Calculated properties

Compound  Space group  Case  Method  Remark  Result
TcMgC2  R-3m, No. 166  -  revTPSS  -  V/N 10.3 Å³/atom
Al3GaAs4  P3m1, No. 156  neutral V_As (site 4 of 8), 64 atoms/cell  BEEF-vdW  -  calculated E_gap (HOMO-LUMO) 0.000 eV
PdSe2(001)/SrF2(110) interface  -  -  r2SCAN+rVV10 with HSE06 band edges  -  valence-band edge of PdSe2 above that of SrF2 3.95 eV
HfPd3Zn2  P-3m1  -  r²SCAN  -  optical dielectric constant (real part, 633 nm) -5.4; optical dielectric constant (imaginary part, 633 nm) 11
rhombohedral SbI3  R-3  Sn on Sb's site  HSE  further charges may be stable  transition level ε(1−/1+) measured from the VBM 0.74 eV; transition level ε(1−/1+) measured down from the CBM 1.88 eV
R-3m GeSb2Te4(0001) on P42/nmc HfO2(101)  -  -  r2SCAN+rVV10  -  work of separation per unit area 0.33 J/m^2; shortest interatomic distance across the interface 3.23 Å; potential step due to the interface dipole -0.16 eV
ZrFeBa2O6  Fm-3m, No. 225  -  r2SCAN+U  -  elastic tensor component C11 203 GPa; elastic tensor component C12 125 GPa; elastic tensor component C44 100 GPa
F-43m AlP(100) on I-42d CaGeN2(001)  -  -  r2SCAN+rVV10 with HSE06 band edges  -  valence-band edge of AlP above that of CaGeN2 0.761 eV; conduction-band edge of AlP above that of CaGeN2 -0.983 eV
Li2CeCl6  P-31c  -  r2SCAN+rVV10 shifted to the HSE06 gap  -  index of refraction at 589 nm for light polarized perpendicular to the c-axis 1.96; nc(589 nm) 1.87
ErSb on Si(001)  -  -  r2SCAN with HSE06 band edges  this method failed its lab check; 4f levels left out  Schottky barrier height for electrons 0.45 eV; Schottky barrier height for holes 0.67 eV
In3P2Bi  I-4m2, No. 119  -  TM  -  ΔHf 0.00 eV per atom
Bi6Sb2Te9  R-3m, No. 166  random mixed crystal  r2SCAN+rVV10  -  ⟨dNN(Bi–Bi)⟩ 3.05 Å; average nearest-neighbor distance d(Bi–Sb) 2.98 Å; average nearest-neighbor distance d(Bi–Te) 3.16 Å; ⟨dNN(Sb–Sb)⟩ 2.89 Å; average nearest-neighbor distance d(Sb–Te) 3.11 Å
Al6AgPdBa2  R-3m, No. 166  -  r²SCAN  -  mean Bader basin volume V_Bader of Ba 29.1 Å³; mean Bader basin volume V_Bader of Pd 38.3 Å³; mean Bader basin volume V_Bader of Ag 31.4 Å³; mean Bader basin volume V_Bader of Al 18.0 Å³
stannite InMn2CuSe4  -  -0.5% axial strain in the [110] direction  vdW-DF-C09  -  net magnetic moment μ 0.00 μB per atom
cyclohexasulfur (S)  -  (0001)-plane biaxial strain: +2.25%, cell clamped out of plane  rev-vdW-DF2  -  hole effective mass (harmonic mean over directions) 2.256 m0; energy relative to the unstrained structure 1.728 meV atom⁻¹; direction-averaged in-plane stress σip (positive for tension) 0.820 GPa
AuCs3Ge4  Pmmn, No. 59  -  HSE06 + spin-orbit coupling  -  thermopower of the undoped material at 600 K assuming DOS-proportional scattering -532 μV K⁻¹; thermopower of the undoped material at 900 K assuming DOS-proportional scattering -330 μV K⁻¹